Computed values

Task: estimate the PBEsol result for Pb6S2Te3Se in Cm.
Answer: bulk modulus B 50 GPa

Q: What does HSE06 with spin–orbit coupling give for valence-band holes in BiSbTe3 in P2/m?
A: The absolute Seebeck coefficient S(T = 600 K) at doping level N = 1e+18 cm⁻³ is 51 μV/K, the absolute Seebeck coefficient S(T = 600 K) at doping level N = 1e+19 cm⁻³ is 145 μV/K and the absolute Seebeck coefficient S(T = 600 K) at doping level N = 1e+20 cm⁻³ is 173 μV/K.

Q: What does RPA+ on r2SCAN's orbitals give for interstitial Ta (Ta_{i}) diffusion in SiC (3C, q=+4, unpaired electrons: 1) (remark: this method missed its lab check)?
A: The migration energy Em for 3D transport is 2.33 eV.

Task: estimate the HSE06 result for a (100)-oriented surface of CaB2C2 in I4/mcm (10.7 Å thick layer).
Answer: surface IP 5.47 eV

Q: What does r2SCAN+rVV10 give for non-crystalline aluminum silicon oxynitride (Si/(Al+Si) = 0.5, N/(N+O) = 0.08) (remark: a learned potential made the glass)?
A: The minimum thermal conductivity κ_min at 300 K from the Cahill model is 1.3 W/m-K, the high-temperature limit of the Cahill-Pohl minimum thermal conductivity is 1.6 W/m-K, the longitudinal sound velocity vl is 7.15 km/s and the shear wave velocity is 4.11 km/s.

Task: estimate the r2SCAN with spin–orbit coupling result for holes in Cs3CdCl5 in I4/mcm (remark: The holes are so heavy that they may hop rather than move in bands, which the calculation assumes).
Answer: absolute Seebeck coefficient S(T = 900 K) at doping level N = 1e+18 cm⁻³ 803 μV/K, absolute Seebeck coefficient S(T = 900 K) at doping level N = 1e+19 cm⁻³ 605 μV/K, absolute Seebeck coefficient S(T = 900 K) at doping level N = 1e+20 cm⁻³ 406 μV/K and absolute Seebeck coefficient S(T = 900 K) at doping level N = 1e+21 cm⁻³ 204 μV/K

Task: estimate the r2SCAN result for YSnGe in Cmcm.
Answer: ε2 at 0.5 eV excluding the intraband (Drude) term 56, ε2 at 0.75 eV excluding the intraband (Drude) term 35, ε2 at 1 eV excluding the intraband (Drude) term 23, ε2 at 1.25 eV excluding the intraband (Drude) term 22, ε2 at 1.5 eV excluding the intraband (Drude) term 19 and ε2 at 2 eV excluding the intraband (Drude) term 16

Q: What does r2SCAN+D3(BJ) give for a sheet of Sn2ZnO3 in Pmn21 (1 layer)?
A: The cleaving energy is 0.16 J m⁻².

Q: What does r2SCAN give for Cs2PbF4 in I4/mmm?
A: The energy above hull (E_hull) is 12 meV/atom, the E_coh is 3.84 eV per atom, the mass per unit volume is 5.26 g/cc and the energy of formation including the spin-orbit interaction is -2.688 eV per atom.

Task: estimate the r2SCAN with spin–orbit coupling result for BiAlAsO6 in P-31c (remark: The undoped crystal's own electrons and holes change the coefficient by 10 μV/K or more up to 10²¹ per cm³ at 300 K, up to 10²¹ at 600 K and up to 10²¹ at 900 K, and the second set's often at heavier doping and lower temperature too. Those values hang on the overlap, and on giving electrons and holes the same relaxation time. r2SCAN can close a real gap. HSE06 gives these bands no gap).
Answer: undoped conductivity σ divided by scattering time τ at 300 K 110 ×10¹⁸ per Ω m s, undoped conductivity σ divided by scattering time τ at 600 K 130 ×10¹⁸ per Ω m s and undoped conductivity σ divided by scattering time τ at 900 K 140 ×10¹⁸ per Ω m s

Q: What does r2SCAN give for Y3Mg3Rh2Au in P-62m?
A: The principal EFG component Vzz at the Y site is 2.84 ×10²¹ V/m², the electric field gradient asymmetry η at the yttrium nucleus is 0.72, the principal EFG component Vzz at the Mg site is -0.47 ×10²¹ V/m², the electric field gradient asymmetry η at the magnesium nucleus is 0.55, the abs(CQ) for Mg is 2.27 MHz and the highest zero-field quadrupole resonance frequency of the Mg nuclei is 0.648 MHz.

Q: What does r2SCAN+rVV10 with HSE06 band edges give for nickel chloride (0001) (R-3m) on top of palladium thiophosphate (0001) (P-3m1)?
A: The valence band discontinuity ΔEv (positive if higher in the film) is -1.09 eV and the conduction band discontinuity ΔEc (positive if higher in the film) is 0.620 eV.

Q: What does r2SCAN give for BaIrNiCu in R3m ((0001) plane strained biaxially by +1.6%)?
A: The lattice constant a is 4.304 Å, the unit cell dimension c is 16.10 Å, the mass per unit volume is 8.711 g/cc, the mean nearest-neighbour distance is 2.599 Å, the distance from nickel to the closest atom in its first coordination shell is 2.491 Å and the distance from Ni to its farthest first-shell neighbor is 2.535 Å.

Q: What does r2SCAN give for Cs2RaNb2O7 in C2/m?
A: The a-axis hole effective mass is 2.4 m_0 and the b-axis hole effective mass is 2.5 m_0.

Q: What does HSE06 give for a Hf-site vacancy next to a Si-on-Hf antisite in hafnon (HfSiO4)?
A: The net spin moment at charge 0 is 2 μB, the net spin moment at charge -1 is 1 μB and the net spin moment at charge -2 is 0 μB.

Q: What does r2SCAN give for V4InAlN2 in P-6m2?
A: The elastic modulus c11 is 314 GPa, the elastic modulus c12 is 63.3 GPa, the elastic modulus c13 is 98.3 GPa, the elastic modulus c33 is 299 GPa and the elastic modulus c44 is 110 GPa.

Task: estimate the PBEsol+SOC result for FeNi3 in P4/mmm (remark: not the ground state).
Answer: electronic DOS in a window of about ±0.4 eV centered on the Fermi energy 1.329 states/eV per atom, maximum local spin moment 2.850 μB and max. abs. orbital moment on a single atom 0.062 μB
As measured, FeNi3 (Cu3Au type (L1_2), Pm-3m) has an ordered moment of 2.97 μB (for Fe, 298 K, neutron diffraction and magnetization).

Q: What does HSE06 give for Rb2PbSn in C2/c?
A: The computed minimum direct energy gap is 1.23 eV.

Task: estimate the r2SCAN result for ZrCoGa2 in I4mm.
Answer: formation enthalpy -0.51 eV per atom

Task: estimate the r2SCAN result for the 119Sn Mössbauer spectrum of Mg2In3Sn4 in C2/m.
Answer: site-averaged isomer shift δIS (CaSnO3 or SnO2 reference) 2.42 mm/s

Task: estimate the r2SCAN result for Bi8VSb7O32 in P-1.
Answer: net magnetic moment μ 0.00 μ_B/atom

Q: What does PBEsol+DMFT at 300 K with a fixed double counting give for NbFe6Al5 in P2/m (double counting: fixed, bands: pbesol, kelvin: 300)?
A: The minimum of the magnetic-ion character at the VBM and at the CBM (DMFT, 0 if gapless or if the gap is set by a wide band) is 0.00 %.

Q: What does r2SCAN give for La4Pd2Sn5 in C2/m (remark: metallic, and in good metals electrons carry most of the heat)?
A: The bulk/shear modulus ratio is 2.02, the longitudinal wave speed cL is 3.88 km/s, the transverse sound velocity is 2.12 km/s, the average speed of sound is 2.36 km/s, the Debye temperature is 233 K and the minimum lattice contribution to the thermal conductivity is 0.50 W/m-K.

Task: estimate the r2SCAN result for wurtzite GaAs in P63mc.
Answer: hole Fröhlich polaron binding energy 6 meV and electron polaron binding energy (Fröhlich model) 2 meV

Task: estimate the r2SCAN result for Mg2TaAlB8 in P6/mmm.
Answer: electronic DOS in a window of about ±0.4 eV centered on the Fermi energy 0.141 states/eV per atom

Task: estimate the r2SCAN+D4 result for an ultrathin sheet of UB2O6 in C2 (1-layer slab).
Answer: cleaving energy 0.35 J m⁻²

Q: What does r2SCAN+rVV10 give for SrGdCuSe3 in Pnma?
A: The band center ε_4p − E_VBM of occupied Se states is -2.72 eV.

Q: What does r2SCAN+rVV10 give for tantalum hemicarbide (0001) (P-3m1) deposited on yttrium borate (100) (Cmcm) (remark: this method failed a lab check: work of separation)?
A: The W_sep is 1.76 J m⁻².

Task: estimate the HSE06 result for LaLiCdAs2 in P3m1 ((0001) plane strained biaxially by +0.75%).
Answer: lattice constant a 4.438 Å, unit cell dimension c 7.097 Å, mass per unit volume 5.599 g/cc, mean nearest-neighbour distance 2.768 Å, distance from lithium to the closest atom in its first coordination shell 2.711 Å and distance from Li to its farthest first-shell neighbor 3.121 Å

Task: estimate the r2SCAN result for ScTaCN in P4/nmm.
Answer: bulk modulus B 270 GPa

Task: estimate the PBEsol result for MgAg2SnSe4 in P-42m (lattice fixed to that of MgAg2SnS4) (remark: without LO-TO splitting).
Answer: highest-frequency Γ mode without LO–TO splitting 357 1/cm

Task: estimate the r2SCAN result for SrVHTeO6 in P21/c.
Answer: average QTAIM atomic volume of Sr 17.1 Å3, average QTAIM atomic volume of V 7.6 Å3, average QTAIM atomic volume of H 1.6 Å3, average QTAIM atomic volume of Te 17.9 Å3 and average QTAIM atomic volume of O 16.3 Å3